Simulation summary

At the r2SCAN meta-GGA level, AlSi4C4N (space group Pmc21) shows a calculated density of 3.23 g/cc, a formation energy with respect to competing phases of 17 meV atom⁻¹ and a cohesion energy of 6.30 eV per atom.
At the r2SCAN with spin–orbit coupling level, tetragonal NiPt (space group P4/nmm, #129) shows a Ni orbital moment for magnetization along the c axis of 0.038 Bohr magnetons.
According to r2SCAN shifted to the HSE06 gap, tetragonal BiCr2NaO8 (space group I-4m2, #119) has a direct-transition absorption onset at α = 1 × 10⁴ cm⁻¹ of 3.84 eV, a calculated energy difference ΔE (absorption onset minus band gap) of 0.26 eV, a direct-transition absorption onset at α = 10 × 10⁴ cm⁻¹ of 3.88 eV, a direct-transition absorption coefficient α(589 nm) of 0.00 per μm and a limiting efficiency of a 0.5-micrometre-thick solar cell based on the direct absorption spectrum of 0.2 %.
At the r2SCAN+rVV10 level, orthorhombic Bi3Sc4Te (space group Cmmm, #65) shows a bulk modulus of 67 GPa.
At the r2SCAN meta-GGA level, tetragonal Pt2Ti2Y (space group I4/mmm, #139) shows a DOS(EF) of 0.76 per eV per atom.
According to r2SCAN meta-GGA, orthorhombic BPt6 (space group Fddd, #70) has a per-atom electron population of the occupied Pt(5d) states of 8.9, an occupied Pt 5d band center relative to the Fermi level of -3.31 eV, a per-atom electron population of the occupied B(2p) states of 2.4 and an occupied B 2p band center relative to the Fermi level of -5.87 eV.
According to r2SCAN+rVV10 shifted to the HSE06 gap, monoclinic CdRbS3Sc (space group P2_1/m, #11) has a static refractive index n(0) of 2.23, an ε_inf of 4.96, an index of refraction n for 589 nm light of 2.35, a Δn(λ → ∞) of 0.155, a birefringence at 589 nm of 0.212 and an Abbe number (νd) of 13.
At the r2SCAN meta-GGA level, hexagonal AlC2GeHf4 (space group P-6m2, #187) shows a plasma frequency ωp of 4.25 eV, a root-mean-square Fermi velocity of 5.78 ×10⁵ m/s, a product of resistivity and mean free path of 16.5 ×10⁻¹⁶ Ω m², a lowest free-carrier plasma energy of 3.25 eV, a largest principal plasma frequency of 4.66 eV and a ρ × λ (best axis) of 14.4 ×10⁻¹⁶ Ω m².